According to r2SCAN+rVV10, CsRbEu2Sb2 in P4mm has a conventional cell volume (6 atoms) of 264.4 Å³ and a volume per atom of 44.06 Å³.
According to MACE-MPA-0 (machine-learned potential), Ni₈MoCr in P4/m, #83 has a conventional cell volume of 114.3 Å³ and a number of formula units Z of 1.
According to PBE, GeSb2Te4 in I-4m2 has a conventional cell volume (Z = 2) of 453.6 Å³.
At the PET-OMat-S (machine-learned potential) level, SnSiGe2 in P-4m2 shows a conventional cell volume of 102.8 Å³, a number of formula units Z of 1 and a volume per atom of 25.69 Å³.
According to PBEsol, Al₆Zn₆ScY₂ in Fmmm, #69 has a conventional cell volume of 1051 Å³ and a number of atoms in the cell of 60.
At the PBEsol level, NbHf₂C₃ in P-3m1, #164 shows a conventional cell volume of 70.69 Å³, a number of formula units Z of 1 and a volume per atom of 11.78 Å³.
At the PET-MAD-S 1.6 (machine-learned potential) level, InP shows a conventional cell volume of 205.7 Å³ and a number of atoms in the cell of 8.
According to r2SCAN+U, Fe₂Be₂GeSiO₈ in R3, #146 has a conventional cell volume (hexagonal axes) of 1402 Å³ and a number of formula units Z of 9.
At the PBEsol level, SiGe in R-3m, #166 shows a conventional cell volume (hexagonal axes) of 257.4 Å³, a number of formula units Z of 6 and a volume per atom of 21.45 Å³.
According to PBEsol, GaAl4Sb5 in Imm2 has a conventional cell volume of 583.9 Å³ and a number of formula units Z of 2.
According to r2SCAN+rVV10, C₈H₈Cu₂Mo₄N₄O₁₃ in P-1, #2 has a conventional cell volume of 903.2 Å³ and a number of formula units Z of 2.
According to HSE06, Mg3SnSSe3 in Cm has a conventional cell volume of 343.7 Å³, a number of formula units Z of 2 and a volume per atom of 21.48 Å³.
At the HISS level, Al₂ZnW in I-4m2, #119 shows a conventional cell volume of 115.4 Å³, a number of atoms in the cell of 8 and a volume per atom of 14.42 Å³.
According to PET-OMat-S (machine-learned potential), In₂Ga₆N in Fm-3m, #225 has a conventional cell volume (36 atoms) of 716.0 Å³.
According to r2SCAN+rVV10, BeGa2Se4 in Pmn21 has a conventional cell volume of 312.8 Å³ and a number of formula units Z of 2.
According to r2SCAN, Rb2CdF2Br2 in I4/mmm has a conventional cell volume (Z = 2) of 357.2 Å³.
At the PBE level, ZnWO4 in Cmcm shows a conventional cell volume (Z = 4) of 335.8 Å³.
According to r2SCAN+rVV10, Ba₂RbCsSb₂ in Pmn2₁, #31 has a conventional cell volume of 551.4 Å³ and a number of atoms in the cell of 12.
At the PBE+D3 level, NaCl-type GaAs shows a conventional cell volume (8 atoms) of 153.1 Å³ and a volume per atom of 19.13 Å³.
According to HSE06, Zn₃Nb₄ in P6/mmm, #191 has a conventional cell volume of 112.8 Å³ and a number of formula units Z of 1.
At the r2SCAN level, Pd₂PtHf in I4/mmm, #139 shows a conventional cell volume (Z = 2) of 128.0 Å³.
According to r2SCAN, Sn₂ZnSr in P2₁/m, #11 has a conventional cell volume (8 atoms) of 218.6 Å³.
At the PBEsol level, IrO2 in Pa-3 shows a conventional cell volume of 115.4 Å³, a number of formula units Z of 4 and a volume per atom of 9.619 Å³.
At the PET-OMat-S (machine-learned potential) level, ZnAg₃ in Pm-3m, #221 shows a conventional cell volume (4 atoms) of 68.19 Å³.